Computed values

L21 Ni₂NbGa by vdW-DF2 → unit cell volume 230.6 Å³, number of formula units Z 4